Computed values

Crystal, Symmetry, Theory, Result
Pb3Si5C4, P3m1, PET-OMat-S (machine-learned potential), unit cell volume (Z = 1) 212.0 Å³
CaHgTi2O6, Pmn21, r2SCAN meta-GGA, unit cell volume 228.0 Å³; number of atoms in the cell 20
Sc5P4S, I4/mmm, r2SCAN meta-GGA, unit cell volume 371.5 Å³; number of atoms in the cell 20
SnS2 (tin disulfide), "Pnnm, No. 58", HISS, unit cell volume (Z = 2) 157.6 Å³